{"formula": "Pd6RhNb2", "sg": "#12", "xc": "r2SCAN", "⟨q_Bader⟩(Nb) [e]": 1.46, "⟨q_Bader⟩(Rh) [e]": -0.51, "⟨q_Bader⟩(Pd) [e]": -0.40}
{"formula": "AlGaBAs3", "sg": "#6", "xc": "r2SCAN", "lattice parameter a [Å]": 6.654, "length of lattice vector b [Å]": 3.785, "c [Å]": 9.332}
{"formula": "Cr2MnSe3S", "sg": "#8", "xc": "r2SCAN", "Curie–Weiss temperature [K]": -94}
{"formula": "hexagonal tungsten carbide", "sg": "#187", "xc": "r2SCAN", "W-projected ⟨ωph⟩ [cm⁻¹]": 211, "C-projected ⟨ωph⟩ [cm⁻¹]": 638}
{"formula": "Co2CdF6", "sg": "#162", "xc": "r2SCAN+U", "r.m.s. amplitude of thermal vibration of Cd along the c-axis at T = 298 K [Å]": 0.084, "root mean square atomic displacement (Cd, ⊥ c, 298 K) [Å]": 0.089, "r.m.s. amplitude of thermal vibration of Co along the c-axis at T = 298 K [Å]": 0.107, "root mean square atomic displacement (Co, ⊥ c, 298 K) [Å]": 0.081, "r.m.s. amplitude of thermal vibration of F along the c-axis at T = 298 K [Å]": 0.124, "root mean square atomic displacement (F, ⊥ c, 298 K) [Å]": 0.109}
{"formula": "platinum silicide (1 0 1)", "sg": "#140", "case": "d_slab = 8.0 Å", "expt.": "PtSi (Pnma): work function = 5.4 eV (approximate mid-value of reported values)", "xc": "HSE06", "electron work function [eV]": 4.71}
{"formula": "Ti4O5", "sg": "#87", "xc": "r2SCAN+U", "lattice vibrational free energy at 50 K [meV/atom]": 67, "lattice vibrational free energy at 100 K [meV/atom]": 66, "lattice vibrational free energy at 200 K [meV/atom]": 60, "lattice vibrational free energy at 298 K [meV/atom]": 47, "lattice vibrational free energy at 600 K [meV/atom]": -30, "lattice vibrational free energy at 1000 K [meV/atom]": -188}
{"formula": "YInN2", "sg": "I-42d", "case": "on the lattice of YGaN2", "xc": "HSE06", "calculated direct band gap [eV]": 3.374}
{"formula": "TiGeSi2O8", "sg": "Immm", "xc": "r2SCAN+D3(BJ)", "total (electronic + ionic) dielectric constant": 19.3}
{"formula": "amorphous Si43Al34Zr23 oxynitride with 11% N", "xc": "r2SCAN+rVV10", "remark": "a learned potential made the glass", "volumetric mass density [g/cc]": 3.383, "modulus of elasticity [GPa]": 112.368, "average cation coordination": 4.590, "mean bond distance [Å]": 1.844, "per-atom formation energy [eV/atom]": -2.945}
{"formula": "C3H9Cl4SSb", "sg": "#15", "xc": "r2SCAN+rVV10", "bulk modulus K [GPa]": 14}
{"formula": "MnSbSe4", "sg": "#10", "case": "600 K", "xc": "r2SCAN+rVV10", "median group speed of heat-carrying modes in the direction of best heat conduction [km s⁻¹]": 1.8, "median relaxation time of heat-carrying phonons along the highest-κ direction [ps]": 6.1}
{"formula": "SrZrTaIr2", "sg": "I-4m2", "xc": "r2SCAN", "reflectivity (450 nm) [%]": 43, "reflectivity (550 nm) [%]": 38, "reflectivity (633 nm) [%]": 43, "reflectivity (650 nm) [%]": 44}
{"formula": "LaCuMgFeO6", "sg": "Pc", "xc": "HSE06", "calculated Eg [eV]": 1.09}
{"formula": "C54 titanium disilicide", "case": "300 K", "expt.": "thermal conductivity = 0.46 W/(cm K) (orthorhombic), thermal conductivity = 46.4 W/(m K) (293 K)", "xc": "r2SCAN", "remark": "metallic, and in good metals electrons carry most of the heat; the lattice part leaves out scattering by electrons, so may be too high", "κel at 300 K from the Wiedemann–Franz relation [W/m·K]": 66, "phonon thermal conductivity along the a axis [W/m·K]": 29, "κL,b [W/m·K]": 25, "lattice part of the thermal conductivity along c [W/m·K]": 39}
{"formula": "Sc6BiSe3S2", "sg": "#12", "xc": "r2SCAN", "ε″ (interband, 3 eV)": 6.0, "ε″ (interband, 5 eV)": 7.7}